[PBE] Sr2LaTaAs4 (C2/m): cell volume V (16 atoms) = 427.2 Å³
[r2SCAN] LiIr2Zn4 (I4/mmm): cell volume V (Z = 2) = 206.4 Å³
[r2SCAN] InAl₂P₂Bi (#156): cell volume V = 158.7 Å³, number of atoms in the cell = 6
[r2SCAN+rVV10] Be2WO4N3F2 (Cmc21): cell volume V = 1305 Å³, number of atoms in the cell = 96
[r2SCAN+rVV10+SOC] V₃WZr₂ (#166): cell volume V (hexagonal axes, 18 atoms) = 302.7 Å³, volume per atom = 16.82 Å³
[MACE-MPA-0 (machine-learned potential)] Hf₂CN (#59): cell volume V = 96.06 Å³, number of atoms in the cell = 8
[SevenNet-0 (machine-learned potential)] W₃Nb₃C₂N₄ (#8): cell volume V = 260.0 Å³, number of formula units Z = 2
[optB86b-vdW] Al₂MgSe₄ (#166): cell volume V (hexagonal axes) = 508.6 Å³, number of formula units Z = 3
[PBE+U] VNa₂O₃F (#62): cell volume V (28 atoms) = 415.5 Å³, volume per atom = 14.84 Å³
[PBEsol] L12 SnMg₃: cell volume V = 87.95 Å³, number of atoms in the cell = 4
[PET-OMat-S+D3(BJ) (machine-learned potential)] zinc-blende ZnSe (F-43m): cell volume V (Z = 4) = 181.4 Å³
[r2SCAN+rVV10] Ag2BiIO6 (R-3): cell volume V (hexagonal axes) = 402.0 Å³, number of atoms in the cell = 30
[PBEsol] Ba3RhC3N3 (P63/m): cell volume V = 421.6 Å³, number of atoms in the cell = 20
[HSE06] WZr₈ (#139): cell volume V (Z = 2) = 401.8 Å³
[r2SCAN] BiInRb₂Br₄Cl₂ (#1): cell volume V = 383.7 Å³, number of formula units Z = 1, volume per atom = 38.37 Å³
[MACE-MPA-0 (machine-learned potential)] Zr3GeO8 (I-42m): cell volume V (Z = 2) = 273.9 Å³
[HSE06] TaNb7N4 (P3m1): cell volume V = 161.4 Å³, number of atoms in the cell = 12
[PET-OMat-S+D3(BJ) (machine-learned potential)] GaScS₃ (#156): cell volume V = 104.5 Å³, number of atoms in the cell = 5
[r2SCAN] Al₃IrHf₃Si₂ (#189): cell volume V = 148.2 Å³, number of atoms in the cell = 9
[LDA] L12 ScPt3 (Pm-3m): cell volume V (4 atoms) = 60.32 Å³
[BEEF-vdW] PtTe₅ (#2): cell volume V (Z = 1) = 184.1 Å³, volume per atom = 30.68 Å³
[r2SCAN+rVV10] ordered Cd₀.₃₇₅Zn₀.₆₂₅Br₂ (#11): cell volume V (48 atoms) = 1420 Å³
[r2SCAN+D4] WSeS (#164): cell volume V (Z = 2) = 116.9 Å³
[r2SCAN] ZnCr2TeSe3 (Imm2): cell volume V = 620.2 Å³, number of atoms in the cell = 28, volume per atom = 22.15 Å³